Calculated properties

C12H10Cl2CsN2O4 [P-1, #2] by r2SCAN+rVV10 -> mh* (∥ a) 1.6 m₀
RbPbRhF6 [Imma] by r2SCAN meta-GGA -> mh* (∥ a) 2.2 m₀, mh* (∥ c) 2.4 m₀, b-axis hole mass mh,b 2.7 m₀
C12H22F3OP [Cc, #9] by r2SCAN+rVV10 -> effective mass of holes at 8° to the bc-plane normal 10 m₀, valence-band hole effective mass at an angle of 8° to c 19 m₀
K4Y3NpSe8 (potassium yttrium neptunium selenide) [R-3m, #166] by r2SCAN+rVV10 -> ab-plane hole mass 2.4 m₀, mh* (∥ c) 47 m₀